r2SCAN+U run on rhombohedral TlMn3(CO3)4 (R32) finished: worst-axis ρ_0λ = 692 ×10⁻¹⁶ Ω m², spin polarization of the current = 100 %
DFT (r2SCAN) run on rhombohedral LaHfPd2 (R-3m) finished: worst-axis ρ_0λ = 23.1 ×10⁻¹⁶ Ω m²
DFT (r2SCAN) run on tetragonal SrPt2InSn (P4/nmm) finished: worst-axis ρ_0λ = 21.4 ×10⁻¹⁶ Ω m²
r2SCAN+rVV10 run on monoclinic ZnSn2As3 (Cc) finished: worst-axis ρ_0λ = 42.3 ×10⁻¹⁶ Ω m²
DFT (r2SCAN) run on tetragonal TaPd2Cu (I4/mmm) finished: worst-axis ρ_0λ = 26.3 ×10⁻¹⁶ Ω m²
DFT (r2SCAN) run on orthorhombic Ca2Mg5Ag5 (Pmmm) finished: worst-axis ρ_0λ = 15.1 ×10⁻¹⁶ Ω m²
DFT (r2SCAN) run on tetragonal SrMg4Pd2 (P4_2/mnm) finished: worst-axis ρ_0λ = 15.5 ×10⁻¹⁶ Ω m²
DFT (r2SCAN) run on rhombohedral ZnMnN (R3m) finished: worst-axis ρ_0λ = 39.3 ×10⁻¹⁶ Ω m²
DFT (r2SCAN) run on monoclinic Mg4PtAg (C2/m) finished: worst-axis ρ_0λ = 15.0 ×10⁻¹⁶ Ω m²
DFT (r2SCAN) run on tetragonal Sc4TiIn3 (I4/mmm) finished: worst-axis ρ_0λ = 71.1 ×10⁻¹⁶ Ω m²
DFT (r2SCAN) run on rhombohedral Cu3Se8 (R-3) finished: worst-axis ρ_0λ = 16.0 ×10⁻¹⁶ Ω m²
DFT (r2SCAN) run on orthorhombic Sr2PdAuIn4 (Amm2) finished: worst-axis ρ_0λ = 22.2 ×10⁻¹⁶ Ω m²
DFT (r2SCAN) run on tetragonal VFePt2 (P4/mmm) finished: worst-axis ρ_0λ = 33.8 ×10⁻¹⁶ Ω m²
DFT (r2SCAN) run on Ca2Pt4InSn3 (P-4m2) finished: worst-axis ρ_0λ = 35.5 ×10⁻¹⁶ Ω m²
DFT (r2SCAN) run on tetragonal Nb2MnNi9 (P4/mmm) finished: worst-axis ρ_0λ = 98.1 ×10⁻¹⁶ Ω m²
DFT (r2SCAN) run on orthorhombic FeGaAl (Pmmm) finished: worst-axis ρ_0λ = 117 ×10⁻¹⁶ Ω m²
DFT (r2SCAN) run on tetragonal Hf4GeP (P4/mcc) finished: worst-axis ρ_0λ = 48.4 ×10⁻¹⁶ Ω m²
DFT (r2SCAN) run on tetragonal ScFe2B2 (I4/mmm) finished: worst-axis ρ_0λ = 13.6 ×10⁻¹⁶ Ω m², spin polarization of the current = 48 %
r2SCAN+rVV10 run on Ba3SrNi2 (C2/m) finished: worst-axis ρ_0λ = 88.2 ×10⁻¹⁶ Ω m², spin polarization of the current = 5 %
DFT (r2SCAN) run on monoclinic TaNb6W3 (P2_1/m) finished: worst-axis ρ_0λ = 8.37 ×10⁻¹⁶ Ω m²
DFT (r2SCAN) run on tetragonal CaPdAu6 (P4/mmm) finished: worst-axis ρ_0λ = 13.7 ×10⁻¹⁶ Ω m²
DFT (r2SCAN) run on orthorhombic BaLaAgSi3 (Fmmm) finished: worst-axis ρ_0λ = 44.3 ×10⁻¹⁶ Ω m²
DFT (r2SCAN) run on orthorhombic LaRu2C2 (Fddd) finished: worst-axis ρ_0λ = 26.5 ×10⁻¹⁶ Ω m²
DFT (r2SCAN) run on Ag3Zn4 (I4/mmm) finished: worst-axis ρ_0λ = 9.37 ×10⁻¹⁶ Ω m²
DFT (r2SCAN) run on hexagonal CuNb3Se6 (P6_3/mcm) finished: worst-axis ρ_0λ = 82.8 ×10⁻¹⁶ Ω m²
DFT (r2SCAN) run on Mg4Pd5Sb4 (R3m) finished: worst-axis ρ_0λ = 28.2 ×10⁻¹⁶ Ω m²
DFT (r2SCAN) run on hexagonal Ti4GeC2As (P-6m2) finished: worst-axis ρ_0λ = 38.9 ×10⁻¹⁶ Ω m²
DFT (r2SCAN) run on orthorhombic Ba4Ir (Fdd2) finished: worst-axis ρ_0λ = 61.2 ×10⁻¹⁶ Ω m², spin polarization of the current = 1 %
DFT (r2SCAN) run on tetragonal Y2MgMnC (P4/mmm) finished: worst-axis ρ_0λ = 44.2 ×10⁻¹⁶ Ω m²
DFT (r2SCAN) run on Ta6Nb5Pt (Immm) finished: worst-axis ρ_0λ = 10.7 ×10⁻¹⁶ Ω m²
DFT (r2SCAN) run on PdAu4Zn (C2/m) finished: worst-axis ρ_0λ = 15.9 ×10⁻¹⁶ Ω m²
DFT (r2SCAN) run on tetragonal ScMgCu4Sn2 (P4/mmm) finished: worst-axis ρ_0λ = 18.2 ×10⁻¹⁶ Ω m²